When diamond NV⁻ (back-site Si, ¹³C abundance 0.53%, ²⁹Si abundance 10%) at strain ε = (+0.1, +0.1, 0)% is calculated with r2SCAN hyperfine tensors, the number of nuclear quantum memories per colour centre is 0.302.